First-principles data

When Ni5Co2Mn in Fmm2 is calculated with r2SCAN, the magnetisation is 1.47 T and the spin polarisation at Fermi level is -62 %.